Formula	Symmetry	Functional	Result
monoclinic InAl5SbAs5	No. 8	DFT-PBEsol	cell volume (Z = 2) 607.9 Å³; volume per atom 25.33 Å³
Hf3ZrIn2C2	P3m1	PET-OMat-S (machine-learned potential)	cell volume V 143.7 Å³; number of formula units Z 1
orthorhombic Ti2WNbO8	No. 71	DFT (LDA)	conventional cell volume 258.1 Å³; number of atoms in the cell 24
NaBe4P3	P-3m1	r2SCAN+rVV10	unit cell volume 117.6 Å³; number of atoms in the cell 8; volume per atom 14.70 Å³